## monoclinic Eu₃Ga₂P₄ (C2/c, #15)
DFT-r2SCAN results
interband ε2 (0.5 eV): 15
interband ε2 (0.75 eV): 11
interband ε2 (1 eV): 7.2
interband ε2 (1.25 eV): 5.0
interband ε2 (1.5 eV): 3.6
interband ε2 (2 eV): 3.3

## tetragonal V₃WRu₂ (P4/mmm, #123)
DFT-r2SCAN results
interband ε2 (3 eV): 33
interband ε2 (5 eV): 14

## rhombohedral Ca₃Mg₂Al₇ (R3̄m, #166)
DFT-r2SCAN results
mean Bader charge (Ca): 1.29 e
mean Bader charge (Mg): 1.37 e
mean Bader charge (Al): -0.95 e

## monoclinic KAl₉O₁₄ (P2₁/c, #14)
DFT-r2SCAN results
electron mass (at 19° from the normal to the ab plane): 0.47 m_e
electron mass (across that direction): 0.43 m_e

## hexagonal Ti₄C₂SbAs (P6̄m2, #187)
DFT-r2SCAN results
reflectance (450 nm): 39 %
reflectance (550 nm): 46 %
reflectance (633 nm): 54 %
reflectance (650 nm): 53 %

## Rb3Pb2CoF9 (P-3m1)
DFT-HSE06 results
sizes of the largest moments within atomic spheres (Co): 2.65 μB

## Hf0.733Mg0.267Rh (Pm-3m), random alloy
DFT-r2SCAN results
remark: The cell didn't keep the structure that is given, since it was strained by 5%, so its values are those of a distorted form
mean lengths of the given structures bonds (Hf–Rh): 2.78 Å
mean lengths of the given structures bonds (Mg–Rh): 2.83 Å

## triclinic AlPSe₃S (P1, #1)
r²SCAN and r²SCAN+rVV10 results
remark: signs depend on the cell's orientation
ions' part of the Pockels coefficient (r52): -1.12 pm/V
ions' part of the Pockels coefficient (r41): -0.92 pm/V
ions' part of the Pockels coefficient (r63): -0.47 pm/V
ions' part of the Pockels coefficient (r51): 0.88 pm/V
ions' part of the Pockels coefficient (r11): 0.68 pm/V
ions' part of the Pockels coefficient (r22): 0.21 pm/V

## trigonal Cd₄Mg₂STe₅ (P3m1, #156)
DFT-HSE06 results
calculated band gap: 1.7 eV

## Y5ScS6 (C2/m)
DFT-r2SCAN results
shear modulus: 49.1 GPa
Young's modulus: 127 GPa
Poisson ratio: 0.29
density: 4.59 g/cm³
hydrostatic bulk modulus: 100 GPa
universal anisotropy index: 2.5

## monoclinic Tl₂U₃Te₆ (C2/m, #12)
r²SCAN+rVV10 results
magnetic moment: 0.0 μB/atom

## F4̄3m BP (110) covered by P6̄2m Pd₂Ge (101̄0)
r²SCAN+rVV10 with HSE06 band edges results
remark: this method failed a lab check: a barrier's change between two metals on one substrate
electron barrier: 1.24 eV
hole barrier: 0.709 eV